rankinite (tricalcium disilicate), substitutional Ga impurity at the Si site (Ga_Si); r2SCAN, against HSE06's band edges; defect luminescence band maximum 2.93 eV; classical capture barrier 1.60 eV